DFT results

| formula | space group | system | method | result | measured |
|---|---|---|---|---|---|
| orthorhombic ordered Cd0.5Zn0.5H2 | Cmmm, no. 65 | - | RPBE | calculated energy band gap 0.6 eV | - |
| tetragonal Ca2GeSiN4 | I-4, no. 82 | - | HSE | calculated energy band gap 5.0 eV | - |
| triclinic AuI2Br | P-1, no. 2 | - | r2SCAN+D4 | calculated minimum direct energy gap 0.68 eV | - |
| tetradymite-type Bi2Te2Se | R-3m | - | r2SCAN+rVV10 | theoretical density 7.56 g/cc; formation energy with respect to competing phases -12 meV per atom; cohesive energy (E_coh) 2.91 eV atom⁻¹ | density = 7.5 g/cm³ (kawazulite) |
| zincblende CdS | F-43m, no. 216 | under biaxial strain of +4.5% in the (001) plane | GGA-PBEsol | theoretical density 4.765 g/cc; average nearest-neighbour interatomic distance 2.546 Å; minimum first-shell distance around Cd 2.546 Å; d_max from Cd to its first coordination shell 2.546 Å; ε⊥ (normal to the (001) plane) -7.072 % | unstrained CdS (sphalerite, F-43m): density = 4.835 g/cm³ (298 K, X-ray density) |
| orthorhombic Cs2TiS3 | Cmcm, no. 63 | - | G0W0@r2SCAN | lowest direct QP gap from one-shot GW starting from r2SCAN 2.68 eV; Eg,dir − Eg (G0W0 on r2SCAN) 0.00 eV | - |
| monoclinic Rb3Co4O8 | C2, no. 5 | - | r2SCAN+U | calculated energy band gap 1.4 eV | - |
| rhombohedral LiCu3O2 | R-3m, no. 166 | neutral O self-interstitial, supercell size: 24 atoms | GGA-PBEsol | largest displacement of a host atom 0.613 Å | - |